SrBe2F6 (#42) by r2SCAN meta-GGA -> volume 11.6 Å³ per atom
SrZrWN3 (#156) by DFT (PBEsol) -> volume 12.3 Å³ per atom